Simulation summary

Calculations on ordered In0.5Ga0.5SeI (space group P1) with DFT-LDA yield a cell volume V (6 atoms) of 186.7 Å³.
Calculations on ordered Sr0.5Ca0.5O (space group P-3m1) with GGA-PBEsol yield a cell volume V (16 atoms) of 239.9 Å³.
With GGA-PBEsol, we obtain for PtCu4Ga (space group P-3m1) a cell volume V (Z = 1) of 75.15 Å³.
With GGA-PBEsol, we obtain for nickeline (NiAs) a cell volume V (Z = 2) of 56.60 Å³ and a volume per atom of 14.15 Å³.
Calculations on ordered Zr0.25Ti0.75Si0.75Ge0.25 (space group Pm) with SG4 yield a cell volume V of 124.1 Å³, a number of atoms in the cell of 8 and a volume per atom of 15.51 Å³.
With vdW-DF3-opt2, we obtain for K3Cu3Th2S7 (space group Cmcm) a cell volume V of 1379 Å³ and a number of atoms in the cell of 60.
Calculations on Sc4As3Se (space group Pm-3m) with optB88-vdW yield a cell volume V of 164.0 Å³ and a number of atoms in the cell of 8.
Calculations on SrPtSi (space group P2_13) with r2SCAN meta-GGA yield a cell volume V (Z = 4) of 276.0 Å³.
Calculations on LaPtPd4 (space group Cmmm) with HSE06 hybrid DFT yield a cell volume V of 221.6 Å³, a number of formula units Z of 2 and a volume per atom of 18.47 Å³.
Calculations on In2AlPSb2 (space group F222) with GGA-PBEsol yield a cell volume V of 558.4 Å³, a number of atoms in the cell of 24 and a volume per atom of 23.27 Å³.
With rigid-ion Morse (force field), we obtain for Li8SnO6 (space group P6_3cm) a cell volume V (30 atoms) of 303.0 Å³.
Calculations on Ba4Zn2BiAsSb2 (space group Pm) with HSE06 hybrid DFT yield a cell volume V of 351.3 Å³, a number of atoms in the cell of 10 and a volume per atom of 35.13 Å³.
Calculations on LiAuSe (space group P6_3/mmc) with PBE+D3(BJ) (remark: doubtful: it relaxed to a cell whose proportions differ from the given one's by over 8%) yield a cell volume V (6 atoms) of 113.2 Å³.
With r2SCAN+rVV10, we obtain for SrHgPaBr6 (space group P-31c) a cell volume V of 727.9 Å³, a number of formula units Z of 2 and a volume per atom of 40.44 Å³.
Calculations on Ba2Mn3As4 (space group Cmmm) with r2SCAN meta-GGA yield a cell volume V (72 atoms) of 1771 Å³.
Calculations on MgCo2B2 (space group I4/mmm) with r2SCAN meta-GGA yield a cell volume V of 96.10 Å³ and a number of formula units Z of 2.